DFT results

Compound, Theory, Remark, Result, measured
Pnna SnWO₄(100)/I-42m Zr₃GeO₈(101) heterostructure, r2SCAN+rVV10 with HSE06 band edges, -, VBO (SnWO₄ − Zr₃GeO₈) 2.11 eV; CBO (SnWO₄ − Zr₃GeO₈) -1.83 eV, -
I-42d CdGeAs2(110) on I-42d ZnSnAs2(110), r2SCAN+rVV10 with dielectric-dependent hybrid r2SCAN band edges, not checked against measurements, VBO (CdGeAs₂ − ZnSnAs₂) -0.05 eV; CBO (CdGeAs₂ − ZnSnAs₂) -0.22 eV, -
P-3m1 BaMg₂Sb₂(0001)/C2/c SnNb₂O₆(100) heterostructure, r2SCAN+rVV10 with HSE06 band edges, -, VBO (BaMg₂Sb₂ − SnNb₂O₆) 1.57 eV; CBO (BaMg₂Sb₂ − SnNb₂O₆) 0.25 eV, -
R-3m RbLuO₂(10-11)/P4₂/mnm SnO₂(110) heterostructure, r2SCAN+rVV10 with HSE06 band edges, -, VBO (RbLuO₂ − SnO₂) 2.22 eV; CBO (RbLuO₂ − SnO₂) 4.53 eV, -
P-3m1 CaZn₂P₂(0001)/P6₃/mmc InSe(0001) heterostructure, r2SCAN+rVV10 with HSE06 band edges, -, VBO (CaZn₂P₂ − InSe) 1.39 eV; CBO (CaZn₂P₂ − InSe) 1.77 eV, -
R-3m KPrO₂(10-14)/Pm-3m SrTiO₃(110) heterostructure, r2SCAN+rVV10 with HSE06 band edges, 4f levels left out, VBO (KPrO₂ − SrTiO₃) 1.17 eV; CBO (KPrO₂ − SrTiO₃) 2.86 eV, -
Pmn2₁ Cu₂MgSiS₄(010)/C2/c BiVO₄(110) heterostructure, r2SCAN+rVV10 with HSE06 band edges, -, VBO (Cu₂MgSiS₄ − BiVO₄) 1.20 eV; CBO (Cu₂MgSiS₄ − BiVO₄) 1.17 eV, -
Pnma LaCrO₃(100)/F-43m AlAs(110) heterostructure, r2SCAN+rVV10 with HSE06 band edges, -, VBO (LaCrO₃ − AlAs) -2.40 eV; CBO (LaCrO₃ − AlAs) 0.0249 eV, -
F-43m ZnSe(110) on Fd-3m CoAl2O4(110), r2SCAN+rVV10 with HSE06 band edges, -, VBO (ZnSe − CoAl₂O₄) 1.21 eV; CBO (ZnSe − CoAl₂O₄) -1.54 eV, -
F-43m CuI(110) on I-42d CdSnP2(110), r2SCAN+rVV10 with dielectric-dependent hybrid r2SCAN band edges, not checked against measurements, VBO (CuI − CdSnP₂) -0.06 eV; CBO (CuI − CdSnP₂) 1.59 eV, -
R-3c Ga₂O₃(0001)/R-3c Al₂O₃(0001) heterostructure, r2SCAN+rVV10 with HSE06 band edges, -, VBO (Ga₂O₃ − Al₂O₃) -0.00235 eV; CBO (Ga₂O₃ − Al₂O₃) -3.56 eV, "the interface of Al2O3 with Ga2O3: conduction band offset 3.16 eV (Al2O3's edge is the higher, single crystal, Al2O3 by PVD, XPS Kraut method); the interface of Ga2O3 with Al2O3 (γ): valence band offset 0.5 eV (Ga2O3's edge is the higher, film, Al2O3 by pulsed laser deposition)"
Imma MgB₇(001)/I4/m Ba₂CaWO₆(101) heterostructure, r2SCAN+rVV10 with HSE06 band edges, -, VBO (MgB₇ − Ba₂CaWO₆) 2.20 eV; CBO (MgB₇ − Ba₂CaWO₆) 0.11 eV, -
F-43m GaSb(100) on P4/nmm LaCuOS(001), r2SCAN+rVV10 with HSE06 band edges, -, VBO (GaSb − LaCuOS) 0.739 eV; CBO (GaSb − LaCuOS) -1.50 eV, -
I-42d ZnGeAs₂(100)/Cmcm Sr₃Sn₂O₇(100) heterostructure, r2SCAN+rVV10 with HSE06 band edges, -, VBO (ZnGeAs₂ − Sr₃Sn₂O₇) 3.06 eV; CBO (ZnGeAs₂ − Sr₃Sn₂O₇) -0.0457 eV, -
Fd-3m La2Zr2O7(110) on I-42d CuGaS2(110), r2SCAN+rVV10 with HSE06 band edges, -, VBO (La₂Zr₂O₇ − CuGaS₂) -2.11 eV; CBO (La₂Zr₂O₇ − CuGaS₂) 1.26 eV, -
Fm-3m KCl(110)/Cc Cu₂GeSe₃(010) heterostructure, r2SCAN+rVV10 with HSE06 band edges, -, VBO (KCl − Cu₂GeSe₃) -3.10 eV; CBO (KCl − Cu₂GeSe₃) 3.01 eV, -